First-principles data

At the r²SCAN level, rhombohedral LaThSe$_2$ (space group #166) shows a cell volume per atom of 27.2 Å^3/atom.

According to r²SCAN, InAlN2 (space group I-42d) (at 600 K) has a phonon thermal conductivity along the a axis of 23 W m-1 K-1, a lattice thermal conductivity along the b axis of 23 W m-1 K-1 and a lattice thermal conductivity along the c axis of 20 W m-1 K-1.

According to r2SCAN+U, triclinic LiFeV(PO$_4$)$_2$F$_2$ (space group #1) has an electron DOS mass m$_{de}$ of 8.2 m0, an effective DOS N$_c$ (T = 300 K) of 5.9e+20 cm⁻³, an energy difference from the first conduction band to the next with the same spin of 0.03 eV, an effective hole mass of 34 m0, a hole DOS mass m$_{dh}$ of 14 m0 and a N$_v$ at 300 K of 1.3e+21 cm⁻³.

According to SevenNet-0 (machine-learned potential), rhombohedral Sc$_4$Ir$_3$ (space group #166) has a formation energy per atom of -0.93 eV atom⁻¹.

According to r2SCAN shifted to the HSE06 gap, rhombohedral LiSr$_3$Be$_3$(BO$_3$)$_3$F$_4$ (space group #160) has an index of refraction at 589 nm for light polarized perpendicular to the c-axis of 1.59 and a RI at 589 nm (along c) of 1.55.

At the r2SCAN+rVV10 level, triclinic C$_7$H$_6$AgF$_3$N$_2$O$_2$ (space group #2) shows a m$_e$* at 14° from [01$\bar{1}$] of 2.4 m0, a m$_e$* at 8° from [011] of 8.2 m0 and an effective electron mass along a* of 13 m0.

At the r²SCAN level, tetragonal Pr$_3$Si$_6$N$_{11}$ (space group #100) shows a Pr RMS displacement per axis at 298 K of 0.064 angstrom, a Si RMS displacement per axis at 298 K of 0.053 angstrom and a N RMS displacement per axis at 298 K of 0.068 angstrom.

According to r2SCAN+rVV10, monoclinic BaPu$_4$S$_8$ (space group #12) has a net magnetization of 1.38 Bohr magnetons per atom.